Simulation summary

| crystal | space group | case | functional | Sommerfeld parameter γ [mJ/(mol K²)] |
|---|---|---|---|---|
| Al6CoRu | R3m | - | PBEsol+DMFT | 19.768 |
| RhPt | R-3m | - | PBEsol+DMFT | 9.250 |
| Al3Co6MoTa2 | P4/mmm | - | PBEsol+DMFT | 19.98 |
| CdNi3 | P63/mmc | - | PBEsol+DMFT | 46.60 |
| Co2GeLa2 | R-3m | - | PBEsol+DMFT | 12.030 |
| Hf3Fe | Cmcm | - | PBEsol+DMFT | 10.200 |
| Hf5Co4Ge | P4/mmm | - | PBEsol+DMFT | 37.68 |
| CuNa2S4Sb | Amm2 | +3% equibiaxial strain in (001), other strain components zero | PBEsol+DMFT | 10.096 |
| GeInV2 | P4/mmm | - | PBEsol+DMFT | 9.132 |
| FeGe2 | - | (100) film, about 9 Å thick, with Si for the outermost Ge | PBEsol+DMFT | 21.195 |
| Ti4AlC2O | P-6m2 | on the lattice of Ti4GaC2O | PBEsol+DMFT | 8.928 |
| VIr3 | Pm-3m | - | PBEsol+DMFT | 5.320 |
| RhTa5 | P4/mmm | - | PBEsol+DMFT | 12.492 |
| Ni2PdS4 | Cmmm | - | PBEsol+DMFT | 12.131 |
| Cu2NiSr | R-3m | - | PBEsol+DMFT | 5.636 |
| AsGdNi | P63/mmc | - | PBEsol+DMFT | 2.625 |
| RuTa4 | I4/m | - | PBEsol+DMFT | 7.325 |
| AgAl4IrNiPt | Pmmm | - | PBEsol+DMFT | 5.672 |
| ScTi4Al5 | P4/mmm | - | PBEsol+DMFT | 27.18 |
| Au4InPd | P-1 | - | PBEsol+DMFT | 4.704 |
| Au3Co2Hf3 | P-62m | (10-10) surface, 6.0 Å thick layer | PBEsol+DMFT | 17.384 |
| PdSi2Ti2 | P4/mbm | - | PBEsol+DMFT | 7.135 |
| Cu2Mo | I4/mmm | - | PBEsol+DMFT | 4.797 |
| GeHfTi | P4/nmm | - | PBEsol+DMFT | 6.849 |
| Mo2NbSe6 | Cm | - | PBEsol+DMFT | 10.494 |
| Ir2MgSn2 | - | (10-10)-oriented film, ≈12-Å-thick layer with the outermost Ir substituted by Co, indices in the ordered crystal's lattice basis | PBEsol+DMFT | 11.765 |
| MoP2Re | P63/mmc | - | PBEsol+DMFT | 3.888 |
| Cr3N4V4W | Amm2 | - | PBEsol+DMFT | 15.70 |
| CaIn2Pd | - | (001)-oriented film, ca. 8 Å thick, outermost indium exchanged for aluminum | PBEsol+DMFT | 4.768 |
| D019 Co3W | P63/mmc | -3% biaxial strain parallel to (0001) | PBEsol+DMFT | 17.420 |
| CdGaIrNi | F-43m | - | PBEsol+DMFT | 6.404 |
| Ba2O6TiW | Fm-3m | - | PBEsol+DMFT | 9.27 |